Computed values

Q: What does HSE06 + spin-orbit coupling give for holes in CaZnF4 (space group I41/a) (remark: The holes are so heavy that they may hop rather than move in bands, which the calculation assumes)?
A: The Seebeck coefficient at 600 K (doping 1e+18 per cm³) is 858 μV/K, the Seebeck coefficient at 600 K (doping 1e+19 per cm³) is 660 μV/K, the Seebeck coefficient at 600 K (doping 1e+20 per cm³) is 462 μV/K and the Seebeck coefficient at 600 K (doping 1e+21 per cm³) is 264 μV/K.

Q: What does HSE06 + spin-orbit coupling give for conduction electrons in BaGaAlO4 (space group C2, monoclinic)?
A: The Seebeck coefficient at 600 K (doping 1e+18 per cm³) is -472 μV/K, the Seebeck coefficient at 600 K (doping 1e+19 per cm³) is -277 μV/K and the Seebeck coefficient at 600 K (doping 1e+20 per cm³) is -109 μV/K.